First-principles data

compound	symmetry	functional	result
Ag1 Al6 Cu1	P4/mmm	EAM (force field)	volume of the conventional unit cell 129.0 Å³; number of atoms in the cell 8
Be3 Hg1 S1 Te3	R3m	MACE-MPA-0 (machine-learned potential)	conventional cell volume (hexagonal axes, 24 atoms) 566.0 Å³
BaPdSb	P63/mmc	PET-OMat-S (machine-learned potential)	conventional cell volume (6 atoms) 184.1 Å³
scheelite-type PbMoO4	-	r²SCAN	volume of the unit cell 359.0 Å³; number of formula units Z 4
MnP-type NiSi	Pnma	AM05	unit cell volume (Z = 4) 93.92 Å³; volume per atom 11.74 Å³
C15 HfNi2	Fd-3m	AM05	volume of the unit cell (24 atoms) 318.4 Å³; volume per atom 13.27 Å³
CaCuAs	P63/mmc	GGA-PBEsol	volume of the unit cell 116.4 Å³; number of formula units Z 2; volume per atom 19.39 Å³
F1 La1 S1	P-6m2	PET-MAD-S 1.6 (machine-learned potential)	cell volume 59.49 Å³; number of formula units Z 1